[PBEsol] alpha-Ti2O3, (01-12) slab: surface energy per unit area = 1.19 J/m^2
[HSE06] GaAlWO6 (space group P-31c), on the lattice of InAlWO6: theoretical minimum vertical band gap = 3.796 eV
[r2SCAN+rVV10] film of SrTiO3(110) on ZrOS(110): ideal work of separation (W_sep) = 1.67 J/m^2, shortest film–substrate distance = 2.05 Å, interface dipole potential step ΔV = -1.74 eV
[r2SCAN+U+rVV10] triclinic VO(SeO3)·H2O (space group P-1): r.m.s. amplitude of vibration of vanadium parallel to the a axis at 298 K = 0.095 Å, rms displacement u_rms of V along [010] at T = 298 K = 0.092 Å, rms displacement of V along c at 298 K = 0.074 Å, r.m.s. amplitude of vibration of hydrogen parallel to the a axis at 298 K = 0.221 Å, rms displacement u_rms of H along [010] at T = 298 K = 0.180 Å, rms displacement of H along c at 298 K = 0.203 Å
[r2SCAN] monoclinic Sc8MgAg2 (space group C2/m): electric field gradient Vzz at Mg = 0.82 ×10²¹ V/m², magnesium electric field gradient (EFG) asymmetry parameter = 0.63, magnitude of CQ(Mg) = 3.93 MHz, highest nuclear quadrupole resonance frequency of magnesium = 1.10 MHz, electric field gradient Vzz at Ag = 2.50 ×10²¹ V/m², silver electric field gradient (EFG) asymmetry parameter = 0.20
[r2SCAN] PbCd3Te4 (space group Cm): lowest optical-branch frequency at the BZ center (negative for an imaginary mode) = 19.21 cm^-1
[r2SCAN+rVV10] triclinic IrSbTe4 (space group P-1): volumetric mass density = 7.89 g cm⁻³, E_hull (compound itself excluded from the hull) = 82 meV per atom, atomization energy per atom = 3.56 eV/atom
[r2SCAN] tetragonal MoPt9Cu2 (space group P4/mmm): bare intraband plasma frequency ħω_p = 4.22 eV, lowest bare plasma energy over all polarisations = 3.23 eV, −Re(ε)/Im(ε) at a wavelength of 633 nm = 0.60, solar absorptance at zero transmittance = 28 %, light transmittance τv of a 10 nm layer = 14 %, hyperbolic window width = 0.00 eV
[r2SCAN+rVV10] Na3LaCe2Se6 (space group C2/m): volume per atom = 27.6 Å3/atom
[r2SCAN+U] VO2 (space group Pbca): formation energy per atom = -2.46 eV/atom; vs observed: V2O4 (P21/c): formation enthalpy = -342 kcal/mol (298 K)
[r2SCAN+rVV10 shifted to the HSE06 gap] monoclinic Rb2CaHg2Se4 (space group C2/m): theoretical optical absorption onset relative to Eg = 0.05 eV, direct absorption edge (α = 10 μm⁻¹) = 2.95 eV, direct absorption coefficient at 589 nm = 4.4 per μm, limiting efficiency of a 0.5-micrometre-thick solar cell based on the direct absorption spectrum = 25.8 %
[r2SCAN] hexagonal Zr4SnC2P (space group P-6m2): volume per atom = 17.0 Å3/atom
[r2SCAN+rVV10] film of Ta2N(10-10) on AlInN2(010) [wurtzite (10-10)]: shortest film–substrate distance = 1.99 Å, interface dipole potential step ΔV = 0.75 eV
[PBEsol] HfGeS2 (space group R-3m): lowest optical-branch frequency at the BZ center (negative for an imaginary mode) = 41.55 cm^-1
[HSE06] MgFe2O4 (space group P4122): theoretical smallest direct gap = 3.58 eV
[r2SCAN] tetragonal Ni7GaAs2Te2 (space group I4/mmm): magnitude of CQ(As) = 46.4 MHz, highest nuclear quadrupole resonance frequency of arsenic = 23.2 MHz, electric field gradient Vzz at Te = -1.47 ×10²¹ V/m², tellurium electric field gradient (EFG) asymmetry parameter = 0.00
[r2SCAN+rVV10] Ba2ZnSnN (space group P21/m): electronic DOS at the Fermi energy = 0.32 per eV per atom
[HSE06] Zr16.67Si16.67O66.67 glass, substitutional B on the Si site (B_Si) (remark: this method failed its lab check; a learned potential made the glass): σ[ε(0/-1)] over sites, level referenced to the VBM = 0.24 eV
[r2SCAN+U] murdochite-type Ni6MnO8 (space group Fm-3m): electric field gradient Vzz at Ni = -0.71 ×10²¹ V/m², nickel electric field gradient (EFG) asymmetry parameter = 0.53, magnitude of CQ(Ni) = 2.78 MHz, highest nuclear quadrupole resonance frequency of nickel = 1.46 MHz, electric field gradient Vzz at Mn = 0.076 ×10²¹ V/m², manganese electric field gradient (EFG) asymmetry parameter = 0.00
[r2SCAN] filled skutterudite UFe4P12: average partial charge on uranium by Bader partitioning = 1.76 e, average partial charge on iron by Bader partitioning = 0.26 e, average partial charge on phosphorus by Bader partitioning = -0.23 e
[r2SCAN+D3(BJ)] orthorhombic V3Te2 (space group Fmmm): DOS near EF (about ±0.4 eV) = 0.684 states/eV per atom
[r2SCAN] tetragonal PuHO (space group P4/nmm): electron effective mass m* = 2.50 m₀
[r2SCAN+rVV10] Ba4BiAsO (space group Cmcm): conduction-band density-of-states effective mass = 0.31 m₀, effective DOS Nc (T = 300 K) = 4.3e+18 per cm³, energy separation to the next conduction band = 0.41 eV, valence-band hole effective mass = 0.43 m₀, effective hole mass for density of states calculations = 1.2 m₀, effective density of states in the valence band at room temperature = 3.2e+19 per cm³
[AM05] orthorhombic RbHg2InSe4 (space group I222): formation energy per atom = -0.55 eV/atom